Computed values

- NpVF6 (Fm-3m): r²SCAN+U electrons per atom (filled shells, Np 6d) 1.1, band centre from the valence band top (filled shells, Np 6d) -6.85 eV, electrons per atom (filled shells, Np 5f) 3.7, band centre from the valence band top (filled shells, Np 5f) -3.05 eV, electrons per atom (filled shells, V 3d) 3.3, band centre from the valence band top (filled shells, V 3d) -0.90 eV
- monoclinic C15H12FN3O (P21, #4): r²SCAN+rVV10 electron density of states mass 6.7 m_e, effective density of conduction states at 300 K 4.4e+20 per cm³, distance to the next conduction band 0.00 eV, hole mass 4.6 m_e, hole density of states mass 9.4 m_e, effective density of valence states at 300 K 7.3e+20 per cm³
- orthorhombic LaAg3 (Pmmn, #59): r²SCAN resistivity times mean free path along worst axis 26.4 ×10⁻¹⁶ Ω m²
- RbKCdO2 (I4mm), +3% biaxial strain in the (001) plane: PBEsol+D3(BJ) volume 22.3 Å³/atom